First-principles data

formula & space group & theory & r2SCANh band gap [eV] & r²SCANh direct–fundamental gap difference [eV] \\
\hline
NiFeCrO4 & Imma & r2SCANh & 2.51 & 0.09 \\